DFT results

AcPaO4 in R-3m was studied in r2SCAN meta-GGA, where its unit cell volume (hexagonal axes) equals 268.2 Å³ and its number of formula units Z equals 3.
Heusler TiCo2Sn was studied in DFT-LDA, where its unit cell volume (16 atoms) equals 210.3 Å³ and its volume per atom equals 13.15 Å³.
K2MoF6 in P-3m1 was studied in r²SCAN+U, where its unit cell volume (9 atoms) equals 135.7 Å³.
PbSiCSn in R3m was studied in DFT-LDA, where its unit cell volume (hexagonal axes) equals 225.2 Å³, its number of atoms in the cell equals 12 and its volume per atom equals 18.77 Å³.